DFT results

r2SCAN meta-GGA predicts that Si2Ge3C (Imm2) (5 GPa) has a longest C bond length in the first coordination shell of 2.095 angstrom and a dilatation ΔV/V of -4.327 %.